| Formula | Space group | System | Method | Remark | Result |
|---|---|---|---|---|---|
| LiCdI3 | C2/m | +0.8% uniaxial strain along [100] | r2SCAN+D3(BJ) | - | calculated bandgap energy 3.05 eV |
| NiRhAl2 | Pmma | - | r2SCAN meta-GGA | - | bare intraband plasma frequency ħω_p 5.00 eV; minimum Drude plasma frequency over polarization directions 4.56 eV; lowest plasmon energy ħω_pl 20.29 eV; plasmonic FOM (−Re ε/Im ε) at 633 nm 0.40; solar absorptance of an opaque sample 40 %; daylight transmission at 10 nm thickness 40 % |
| Sr2Au3Bi | P21/m | - | r2SCAN+rVV10 | - | theoretical density 10.35 g/cm³; energy above the convex hull of competing phases 49 meV/atom; cohesive energy E_c 3.69 eV per atom; electronic density of states at the Fermi level N(E_F) 0.44 per eV per atom |
| Ge0.875Sn0.125/GaAs heterojunction on AlAs0.8125Sb0.1875(110) | - | - | HSE06 + spin-orbit coupling | this method failed a lab check: barrier for electrons | CBO (GaAs − Ge0.875Sn0.125) 0.034 eV |
| Ir(001) on TiO2(101) (rutile structure) | - | - | r2SCAN+rVV10 | this method failed a lab check: a work of adhesion's change between two substrates | ideal work of separation 2.13 J/m^2; work of adhesion W_ad (at most 2γ_metal) 2.13 J/m^2; wetting angle θ 114 ° |
| Sr2Pd3PtSn4 | P-4m2 | Sn-119 Mossbauer data | r2SCAN meta-GGA | - | average isomer shift relative to CaSnO3 or SnO2 1.83 mm/s |
| Ca3AsCl3 | Pm-3m | - | r2SCAN+rVV10 and r2SCAN | - | mean LO phonon frequency ω_LO 34 meV |
| LaMnPtGe2 | I-4m2 | -1% biaxial strain in the (001) plane | PBEsol+DMFT | - | long-time d-shell moment in the paramagnet (maximum over sites) 3.243 μB; maximum equal-time d-shell moment 3.455 μB |